DFT results

CsBF4 in P4/nbm by r2SCAN -> unit-cell volume (12 atoms) 213.4 Å³, volume per atom 17.78 Å³
C36H20N10O10Pb2 in P-1 by r2SCAN+rVV10 -> cell volume V 798.7 Å³, number of formula units Z 1, volume per atom 10.24 Å³
PbFe2OS2 in Pmmn by SevenNet-0 (machine-learned potential) (remark: doubtful: it relaxed to a cell whose proportions differ from the given one's by over 8%) -> unit-cell volume 234.7 Å³, number of atoms in the cell 12
HfGaAl in Pmma by r2SCAN -> cell volume 103.1 Å³, number of atoms in the cell 6
LuLi3Ag2 in C2/m by r2SCAN (remark: doubtful) -> volume of the conventional unit cell (Z = 2) 229.5 Å³
Zr2Pt2GaSb in I-42d by PET-OMAD-S (machine-learned potential) -> unit cell volume (Z = 4) 487.2 Å³
Sr2PtH6 in Cmce by r2SCAN -> cell volume V 435.6 Å³, number of formula units Z 4, volume per atom 12.10 Å³
Ag9InAuBi in P3m1 by PET-OMAD-S (machine-learned potential) -> unit-cell volume (12 atoms) 216.0 Å³, volume per atom 18.00 Å³